crystal, space group, system, functional, remark, result
hexagonal KBrF2, P6_3/mmc, -, r²SCAN+D3(BJ), -, theoretical E_gap 3.09 eV
orthorhombic Lu3B5O12, Pmna, lutetium self-interstitial, r²SCAN with HSE06 band edges, -, acceptor ionization energy (0/1-) 6.74 eV; double acceptor level (1-/2-) above Ev 7.13 eV
monoclinic DyO2H2Br, P2_1/m, -, r²SCAN+rVV10, -, me* at 7° from [101] 0.68 mₑ; electron effective mass along b 1.0 mₑ; me* at 13° from [10−1] 2.2 mₑ
"largely disordered Pd3Ca/a-Al2O3 interface, interfacial oxygen 7 nm⁻²", -, -, r2SCAN meta-GGA, a learned potential made the glass; this method failed its lab check, "effective gate work function φm,eff 4.897 eV"
hexagonal Al3Ni2U, P6/mmm, -, rMS-RPBEl, not the ground state, mean atomic volume 15.4 A^3/atom
BaMo3O10, P21/c, "(10-1) surface, ending in 2 O over O, Mo, MoO, O, half a plane of O, Ba, O, Mo, 2 O, O, 2 O, O and Mo, pattern: 2 of 2 that end so, from the bulk band edges", r2SCAN meta-GGA, -, E_vac − E_VBM 8.72 eV
monoclinic Cu2Fe2Ca3As4, P2/c, -, r2SCAN meta-GGA, -, stiffness coefficient c11 110 GPa; stiffness coefficient c12 34.5 GPa; stiffness coefficient c13 36.2 GPa; stiffness coefficient c22 148 GPa; stiffness coefficient c23 51.1 GPa; stiffness coefficient c33 146 GPa
Cs3CaNp3S8, R-3m, -, r²SCAN+rVV10, -, magnitude of e²qQ/h at the Ca site 1.23 MHz; maximum calcium nuclear quadrupole resonance (NQR) frequency 0.263 MHz
tetragonal CoFeV6, P4/mmm, -, r2SCAN meta-GGA, -, worst-axis ρ0λ 15.9 ×10⁻¹⁶ Ω m²; spin polarisation of the current -35 %
tetragonal Ga3Au4Sr2Sb, P-4m2, -, r2SCAN meta-GGA, -, spectral position of the reflectivity minimum 410 nm; R at the reflectance dip 45 %
monoclinic V2TaC2, C2/m, -, r2SCAN meta-GGA, -, density ρ 9.09 g/cc; energy relative to the most stable decomposition products 29 meV/atom; atomization energy per atom 7.14 eV/atom; electronic DOS g(EF) 0.38 per eV per atom
orthorhombic Mo4N3, Imm2, (011) facet, r2SCAN meta-GGA, -, r2SCAN-calculated oxygen adsorption energy ΔE_O -2.20 eV; r2SCAN-calculated nitrogen adsorption energy ΔE_N -2.23 eV; nitrogen adsorption energy minus oxygen adsorption energy with the r2SCAN meta-GGA functional -0.032 eV